revTPSS run on gamma-TiAl (P4/mmm) finished: spin magnetic moment of Ti = 0.00 μB